First-principles data

Q: What does r²SCAN give for Ir$_5$RhHf$_6$ in C2/m?
A: The interband ε2 (0.5 eV) is 47, the interband ε2 (0.75 eV) is 38, the interband ε2 (1 eV) is 28, the interband ε2 (1.25 eV) is 24, the interband ε2 (1.5 eV) is 24 and the interband ε2 (2 eV) is 21.

Task: estimate the r²SCAN result for Cu$_2$YGe$_2$ in P4/nmm.
Answer: interband ε2 (3 eV) 14 and interband ε2 (5 eV) 8.6

Q: What does r²SCAN give for PtRhW$_2$ in P4/mmm?
A: The interband ε2 (0.5 eV) is 28, the interband ε2 (0.75 eV) is 31, the interband ε2 (1 eV) is 32, the interband ε2 (1.25 eV) is 35, the interband ε2 (1.5 eV) is 38 and the interband ε2 (2 eV) is 36.

Task: estimate the r²SCAN result for Hf6GeSb2 in P-62m.
Answer: interband ε2 (3 eV) 8.3 and interband ε2 (5 eV) 8.5

Q: What does r²SCAN+rVV10 give for SnY$_5$S$_5$ in C2/m?
A: The interband ε2 (3 eV) is 4.3 and the interband ε2 (5 eV) is 5.9.

Task: estimate the r²SCAN result for BaAu2Ga5 in Immm.
Answer: interband ε2 (0.5 eV) 66, interband ε2 (0.75 eV) 60, interband ε2 (1 eV) 49, interband ε2 (1.25 eV) 37, interband ε2 (1.5 eV) 34 and interband ε2 (2 eV) 26

Task: estimate the r²SCAN result for Ti2RuCu in P4/mmm.
Answer: interband ε2 (3 eV) 20 and interband ε2 (5 eV) 13

Q: What does r²SCAN give for AgAu2Zn2 in C2/m?
A: The interband ε2 (3 eV) is 6.5 and the interband ε2 (5 eV) is 4.1.

Task: estimate the r²SCAN result for Zr2GaSb in P21/m.
Answer: interband ε2 (3 eV) 12 and interband ε2 (5 eV) 11

Task: estimate the r²SCAN result for Al$_4$CuCa$_3$ in Pmmn.
Answer: interband ε2 (0.5 eV) 24, interband ε2 (0.75 eV) 25, interband ε2 (1 eV) 34, interband ε2 (1.25 eV) 31, interband ε2 (1.5 eV) 25 and interband ε2 (2 eV) 18

Task: estimate the r²SCAN result for AgPt$_{14}$Sb in Cmmm.
Answer: interband ε2 (3 eV) 11 and interband ε2 (5 eV) 6.1

Q: What does r²SCAN give for Heusler PbPd$_2$Sc?
A: The interband ε2 (3 eV) is 15 and the interband ε2 (5 eV) is 11.

Task: estimate the r²SCAN result for Co$_3$FeY$_2$ in P6$_3$/mmc.
Answer: interband ε2 (0.5 eV) 61, interband ε2 (0.75 eV) 44, interband ε2 (1 eV) 43, interband ε2 (1.25 eV) 37, interband ε2 (1.5 eV) 31 and interband ε2 (2 eV) 22

Task: estimate the r²SCAN result for SrGeN in P4/nmm.
Answer: interband ε2 (0.5 eV) 6.2, interband ε2 (0.75 eV) 2.7, interband ε2 (1 eV) 2.7, interband ε2 (1.25 eV) 4.5, interband ε2 (1.5 eV) 2.7 and interband ε2 (2 eV) 1.3

Q: What does r²SCAN give for Zn$_5$MgSc$_2$ in Amm2?
A: The interband ε2 (0.5 eV) is 81, the interband ε2 (0.75 eV) is 45, the interband ε2 (1 eV) is 35, the interband ε2 (1.25 eV) is 27, the interband ε2 (1.5 eV) is 22 and the interband ε2 (2 eV) is 15.

Task: estimate the r²SCAN result for Ga$_3$La$_2$Ge$_2$ in C2/m.
Answer: interband ε2 (3 eV) 20 and interband ε2 (5 eV) 9.5

Q: What does r²SCAN give for La2Ir4GaSb3 in P-4m2?
A: The interband ε2 (0.5 eV) is 39, the interband ε2 (0.75 eV) is 32, the interband ε2 (1 eV) is 25, the interband ε2 (1.25 eV) is 23, the interband ε2 (1.5 eV) is 18 and the interband ε2 (2 eV) is 13.

Q: What does r²SCAN give for Al$_4$Co$_2$Fe in I4/mmm?
A: The interband ε2 (0.5 eV) is 35, the interband ε2 (0.75 eV) is 44, the interband ε2 (1 eV) is 46, the interband ε2 (1.25 eV) is 37, the interband ε2 (1.5 eV) is 31 and the interband ε2 (2 eV) is 15.

Q: What does r²SCAN give for Sr2Mg3Zn in R-3m?
A: The interband ε2 (3 eV) is 5.6 and the interband ε2 (5 eV) is 2.3.

Task: estimate the r²SCAN result for Al$_4$AuBa$_2$Ge$_3$ in P-4m2.
Answer: interband ε2 (0.5 eV) 67, interband ε2 (0.75 eV) 31, interband ε2 (1 eV) 28, interband ε2 (1.25 eV) 29, interband ε2 (1.5 eV) 29 and interband ε2 (2 eV) 19

Q: What does r²SCAN give for AlMoV$_6$ in Pm-3?
A: The interband ε2 (3 eV) is 20 and the interband ε2 (5 eV) is 11.

Q: What does r²SCAN give for Ca2Ag7Al12 in P-6?
A: The interband ε2 (3 eV) is 14 and the interband ε2 (5 eV) is 3.2.

Q: What does r²SCAN+rVV10 give for BiAuPtBaSb in P2$_1$/m?
A: The interband ε2 (0.5 eV) is 53, the interband ε2 (0.75 eV) is 38, the interband ε2 (1 eV) is 25, the interband ε2 (1.25 eV) is 22, the interband ε2 (1.5 eV) is 21 and the interband ε2 (2 eV) is 11.

Q: What does r²SCAN give for Cu$_3$PtBa$_2$Sb$_4$ in P-4m2?
A: The interband ε2 (0.5 eV) is 74, the interband ε2 (0.75 eV) is 47, the interband ε2 (1 eV) is 20, the interband ε2 (1.25 eV) is 8.7, the interband ε2 (1.5 eV) is 6.0 and the interband ε2 (2 eV) is 9.3.